First-principles data

When the strontium gold silicide SrAuSi3 in I4mm, tetragonal is calculated with r2SCAN, the resistivity times mean free path along worst axis is 52.6 ×10⁻¹⁶ Ω m².

We ran r2SCAN on CsLi4NbO5 in P-1 and found that its nearest neighbours (Li–O) is 1.83 Å, its nearest neighbours (Nb–O) is 1.85 Å and its nearest neighbours (Cs–O) is 3.04 Å.

When the platinum indium germanide Pt12In3Ge in P4/mmm, tetragonal is calculated with r2SCAN, the colour CIELAB (L*) is 85, the colour CIELAB (a*) is -2, the colour CIELAB (b*) is 5 and the colour CIELAB (C*) is 5.

When the titanium tungsten germanide Ti4WGe3 in I4/mcm, tetragonal is calculated with r2SCAN, the bulk modulus is 165 GPa.

When the scandium zirconium tantalum nitride Sc3Zr2TaN6 in C2/m, monoclinic is calculated with r2SCAN, the plasma frequency is 5.88 eV, the rms Fermi velocity is 7.32 ×10⁵ m/s, the resistivity times mean free path is 10.9 ×10⁻¹⁶ Ω m², the lowest plasma frequency is 5.28 eV, the highest plasma frequency is 6.16 eV and the resistivity times mean free path along best axis is 10.0 ×10⁻¹⁶ Ω m².

When TlKSiTe2S in C2/m, monoclinic is calculated with r2SCAN+rVV10, the field gradient Vzz (Si) is 1.88 ×10²¹ V/m², the field gradient's asymmetry (Si) is 0.90, the field gradient Vzz (S) is -12.4 ×10²¹ V/m², the field gradient's asymmetry (S) is 0.53, the quadrupole coupling size (S) is 20.8 MHz and the highest NQR line (S) is 10.9 MHz.

When the bismuth gold plutonium oxide Bi2AuPuO8 in P-1, triclinic is calculated with r2SCAN, the electron density of states mass is 1.3 m_e, the effective density of conduction states at 300 K is 3.9e+19 per cm³, the distance to the next conduction band of its spin is 0.22 eV, the distance to the conduction bottom of the other spin is 0.15 eV, the hole mass is 1.7 m_e and the hole density of states mass is 2.0 m_e.

We ran r2SCAN with spin–orbit coupling on intermetallic HfCr3Pt12 in P4/mmm, tetragonal and found that its magnetic anisotropy constant is 1.37 MJ/m³, its magnetic anisotropy energy is 0.69 meV per magnetic atom, its magnetic anisotropy field is 7.7 T, its magnetic hardness parameter is 2.95, its bound on the energy product is 39 kJ/m³ and its spin magnetisation is 0.44 T.

When the cesium palladium hydride CsPdH2 in Cmcm, orthorhombic is calculated with r2SCAN, the states at the Fermi level is 0.13 per eV per atom.

We ran HSE06 with spin–orbit coupling on Ba2HfTe2S2 in I4/mmm and found that its undoped conductivity over relaxation time (a, 300 K) is 4.4e-05 ×10¹⁸ per Ω m s, its undoped conductivity over relaxation time (a, 600 K) is 0.026 ×10¹⁸ per Ω m s, its undoped conductivity over relaxation time (a, 900 K) is 0.29 ×10¹⁸ per Ω m s, its undoped conductivity over relaxation time (c, 300 K) is 2.8e-05 ×10¹⁸ per Ω m s, its undoped conductivity over relaxation time (c, 600 K) is 0.013 ×10¹⁸ per Ω m s and its undoped conductivity over relaxation time (c, 900 K) is 0.12 ×10¹⁸ per Ω m s.

When K2GeBr4 in C2/m, monoclinic (biaxially strained by -0.5% in the (001) plane) is calculated with r2SCAN, the lattice constant a is 13.38 Å, the lattice constant b is 4.220 Å, the lattice constant c is 8.891 Å, the density is 3.507 g/cm³, the mean distance to the nearest neighbour is 2.959 Å and the shortest distance from Ge to its first shell of neighbours is 2.798 Å.

When PuKO3Cl in Cmcm, orthorhombic is calculated with r2SCAN+U, the volume is 20.1 Å³ per atom.